Simulation summary

PBEsol gives Pt2MnTi in I4/mmm a longitudinal speed of sound in a polycrystal of 4.915 km/s, a transverse speed of sound in a polycrystal of 2.671 km/s and an elastic Debye temperature of 365.0 K.

PBEsol gives VC in P-6m2 a longitudinal speed of sound in a polycrystal of 9.234 km/s, a transverse speed of sound in a polycrystal of 5.090 km/s and an elastic Debye temperature of 810.5 K.

r²SCAN predicts that Zn3CuS4 in P-43m has a longitudinal speed of sound in a polycrystal of 5.220 km/s, a transverse speed of sound in a polycrystal of 2.501 km/s and an elastic Debye temperature of 314.2 K.

PBEsol predicts that τ-manganese aluminum in P4/mmm has a longitudinal speed of sound in a polycrystal of 7.045 km/s, a transverse speed of sound in a polycrystal of 4.084 km/s and an elastic Debye temperature of 577.4 K.

PBEsol predicts that BiSb3In4O12 in Pm has a longitudinal speed of sound in a polycrystal of 5.165 km/s, a transverse speed of sound in a polycrystal of 2.699 km/s and an elastic Debye temperature of 378.5 K.

PBEsol gives TiZrGeSi3 in C2 a longitudinal speed of sound in a polycrystal of 7.182 km/s, a transverse speed of sound in a polycrystal of 4.362 km/s and an elastic Debye temperature of 576.0 K.

PBEsol gives SnAlSc6C2 in Fm-3m a longitudinal speed of sound in a polycrystal of 7.476 km/s, a transverse speed of sound in a polycrystal of 4.687 km/s and an elastic Debye temperature of 587.1 K.

MACE-MPA-0 (machine-learned potential) gives Zn4VTi in F-43m (remark: not the ground state) a longitudinal speed of sound in a polycrystal of 5.617 km/s, a transverse speed of sound in a polycrystal of 3.159 km/s and an elastic Debye temperature of 428.5 K.

As measured, KTaO3 (Pm-3m) has a Debye temperature of 594 K (cubic perovskite, from elastic constants, low-temperature limit). SevenNet-0+D3(BJ) (machine-learned potential) gives KTaO3 (potassium metatantalate) in Pm-3m (started as Pm-3m) a longitudinal speed of sound in a polycrystal of 7.075 km/s, a transverse speed of sound in a polycrystal of 4.102 km/s and an elastic Debye temperature of 578.1 K.

MACE-MPA-0 (machine-learned potential) predicts that PdSr2 in Fm-3m has a longitudinal speed of sound in a polycrystal of 2.897 km/s, a transverse speed of sound in a polycrystal of 1.436 km/s and an elastic Debye temperature of 145.5 K.

PET-OMat-S (machine-learned potential) gives LiTaOsSi in F-43m a longitudinal speed of sound in a polycrystal of 5.280 km/s, a transverse speed of sound in a polycrystal of 2.893 km/s and an elastic Debye temperature of 398.2 K.

HISS predicts that K3RbLi2Bi2 in Pm has a longitudinal speed of sound in a polycrystal of 2.643 km/s, a transverse speed of sound in a polycrystal of 1.505 km/s and an elastic Debye temperature of 147.4 K.

PBEsol gives Cs2PoBr2Cl4 in I4/mmm a longitudinal speed of sound in a polycrystal of 2.098 km/s, a transverse speed of sound in a polycrystal of 1.186 km/s and an elastic Debye temperature of 121.4 K.